Compound  Symmetry  Theory  net magnetic moment [μB per formula unit]
Na12Fe12Te7SeO48  R-3  r2SCAN+rVV10  0.00
Ti14OsSb  #221  r²SCAN  2.11